First-principles data

| compound | space group | system | method | result |
|---|---|---|---|---|
| Y₂Ni₄AlGe₃ | No. 115 | - | r2SCAN meta-GGA | bulk modulus K 133 GPa |
| zinc-blende GaN | - | at T = 600 K | r2SCAN meta-GGA | phonon thermal conductivity 100 W m⁻¹ K⁻¹; lattice thermal conductivity without isotope scattering 120 W m⁻¹ K⁻¹; phonon thermal conductivity for a grain size of 100 nm 47 W m⁻¹ K⁻¹; lattice component of thermal diffusivity 31 mm²/s; C_V per unit volume 3.29 MJ/(m³ K); heat-capacity-weighted anharmonic linewidth-to-frequency ratio in percent 0.42 |